DFT results

tetragonal Tl$_{3}$NaSe$_{4}$ [P4/mcc] by r2SCAN+rVV10 -> cell volume V (16 atoms) 430.6 Å³
cubic Ga$_{8}$Os$_{3}$Lu$_{3}$Sb [Pm$\bar{3}$m] by r2SCAN0 -> cell volume V 256.1 Å³, number of formula units Z 1